Fe3Zn [Pm-3m], double counting: fixed, kelvin: 600
functional: PBEsol+DMFT at 600 K with a fixed double counting, paramagnetic
paramagnet's gap by DMFT: 0.0 eV
paramagnet's largest lasting local moment along one axis by DMFT: 1.8 μB
largest instantaneous local moment along one axis by DMFT: 2.35 μB